Simulation summary

DFT (r2SCAN) gives RhGe2 (space group Fm-3m) an E<sub>f</sub> of -0.28 eV atom⁻¹.
DFT (LDA) predicts that Al3 Co1 Ir1 Ni1 Zr3 (space group P-6, hexagonal) (remark: doubtful: it includes the strain energy of another functional's geometry) has an E<sub>f</sub> of -0.75 eV atom⁻¹.
r2SCAN+U gives Ca3 O12 Si3 V2 (space group P-1, triclinic) an E<sub>f</sub> of -3.19 eV atom⁻¹.
DFT-PBEsol gives Cd1 Hg6 S7 (space group R3m, rhombohedral) an E<sub>f</sub> of -0.26 eV atom⁻¹.